DFT results

Q: What does r2SCAN+rVV10 give for AgCa (space group Cmcm)?
A: The conventional cell volume (8 atoms) is 210.1 Å³.

Task: estimate the SevenNet-l3i5 (machine-learned potential) result for TiSiO4 (space group R-3m).
Answer: conventional cell volume (hexagonal axes) 754.9 Å³, number of atoms in the cell 36 and volume per atom 20.97 Å³

Task: estimate the DFT (r2SCAN) result for Pb8SeS3Te4 (space group I4/mmm).
Answer: conventional cell volume 1005 Å³, number of formula units Z 2 and volume per atom 31.40 Å³

Task: estimate the DFT (r2SCAN) result for Cu6CeO8I (space group Fm-3m).
Answer: conventional cell volume (Z = 4) 810.2 Å³ and volume per atom 12.66 Å³

Task: estimate the DFT (r2SCAN) result for FeMnH2 (space group P4/mmm).
Answer: conventional cell volume (4 atoms) 29.04 Å³

Q: What does BEEF-vdW give for CaIn2Se4 (space group I422)?
A: The conventional cell volume is 410.2 Å³ and the number of atoms in the cell is 14.

Q: What does BEEF-vdW give for Rh5V4Nb (space group P4/mmm)?
A: The conventional cell volume is 142.4 Å³ and the number of formula units Z is 1.

Task: estimate the r2SCAN+rVV10 result for ordered CsIn0.5Al0.5F3 (space group Fm-3m).
Answer: conventional cell volume 714.0 Å³, number of atoms in the cell 40 and volume per atom 17.85 Å³

Task: estimate the MEAM (force field) result for Co3Ni2 (space group C2/m).
Answer: conventional cell volume (Z = 2) 110.4 Å³

Q: What does DFT (r2SCAN) give for Ni2B (space group P-1)?
A: The conventional cell volume (6 atoms) is 55.80 Å³.

Task: estimate the DFT (r2SCAN) result for Mn4ZrY (space group F-43m).
Answer: conventional cell volume (Z = 4) 433.9 Å³

Q: What does PET-OMat-S+D3(BJ) (machine-learned potential) give for Bi5SbTe9 (space group Cm)?
A: The conventional cell volume is 1007 Å³, the number of atoms in the cell is 30 and the volume per atom is 33.58 Å³.